HSE06 predicts that Li3ScAs2 (space group P-3m1, no. 164) has a bulk modulus B_0 of 62 GPa. r2SCAN predicts that the (110) surface of NaInTe2 (space group I4/mcm) (against: TiO2) (remark: about 1.4 eV more on a face of like energy) has a surface ionisation potential from a semi-local functional of 4.29 eV and a semilocal electron affinity χ = E_vac − E_C of 3.28 eV. r²SCAN+U gives Mg6ZnCoO8 (space group P4/mmm, no. 123) (T/K = 600) a phonon frequency at which cumulative κ_lat reaches 50% of the total of 72 cm-1 and a phonon frequency at which cumulative κ_lat reaches 90% of the total of 347 cm-1. r²SCAN with HSE06 band edges gives C_P in ordered Ga0.75Al0.25P (space group P-43m, no. 215) (at the chemical potential limit most favorable to the defect) a defect formation enthalpy with the Fermi energy at midgap of 1.20 eV. r²SCAN+SOC gives Ga substituting for Al (site 6 of 7) in Ti4ZnAl11 (space group P4mm) (4.55% Ga) a density of states N(E) averaged over approximately E_F ± 0.4 eV of 0.344 states/eV per atom. PBEsol predicts that Ca3YPd4 (space group P4/mmm, no. 123) has a mean atomic volume of 20.9 Å3/atom. r²SCAN+rVV10 gives BiCdBr (space group Cm, no. 8) a mean atomic volume of 32.6 Å3/atom. vdW-DF-cx predicts that filled skutterudite CeOs4P12 has a Ce spin magnetic moment m_s of 0.00 μB.